With DFT (PBEsol), we obtain for C49 titanium disilicide a density of states within about 0.2 eV of the Fermi level of 0.262 states/eV per atom. Calculations on cubic CaCo4As12 [#204] with r2SCAN meta-GGA yield a net magnetic moment of 0.11 μB per atom. With DFT (PBEsol), we obtain for orthorhombic AgAlSeTe [#24] a mean electron effective mass of 0.11 electron masses. With r2SCAN, quasi-harmonic to first order, we obtain for orthorhombic Y2ReC2 [#62] a mean linear thermal expansion at 300 K by r2SCAN of 6.5 10⁻⁶/K, a mean linear thermal expansion from 300 to 1000 K by r2SCAN of 7.4 10⁻⁶/K, a mean Grüneisen parameter at 300 K by r2SCAN of 1.23 and a thermal pressure coefficient at 300 K by r2SCAN of 2.47 MPa/K. With r2SCAN meta-GGA, we obtain for tetragonal TiIrPtAl [#119] an electrons per atom (filled shells, Al 3p) of 2.4 and a band centre from the Fermi level (filled shells, Al 3p) of -4.50 eV. With r2SCAN meta-GGA, we obtain for Ta2Co21B6 [Fm-3m] a net magnetic moment of 0.86 μB per atom. Calculations on Ta5Nb6Au [Immm] with r2SCAN meta-GGA yield a states at the Fermi level per eV per atom of its element (Ta 5d) of 0.82, a states at the Fermi level per eV per atom of its element (Nb 4d) of 0.85 and a states at the Fermi level per eV per atom of its element (Au 5d) of 0.13. With r2SCAN+rVV10, we obtain for Bi12GeO20(100) (I23) with a SiO2(01-11) (P3_221) overlayer a shortest distance across of 1.63 Å. With HSE06 hybrid DFT, we obtain for monoclinic KCe2NbO6 [#12] a sizes of the largest moments within atomic spheres (Ce) of 0.94 μB. With r2SCAN meta-GGA, we obtain for orthorhombic ordered Mg0.5Zn0.5Ga [#62] a bulk modulus of 66 GPa. Calculations on trigonal CuAsSe [#164] with r2SCAN meta-GGA yield an elastic constant (C11) of 96.8 GPa, an elastic constant (C12) of 69.8 GPa, an elastic constant (C13) of 42.6 GPa, an elastic constant (C33) of 137 GPa, an elastic constant (C44) of 26.1 GPa and an elastic constant (C14) of -8.4 GPa. With r2SCAN meta-GGA, we obtain for In2Ga2Sn [P4/mbm] a states at Fermi level with spin-orbit coupling of 0.40 per eV per atom.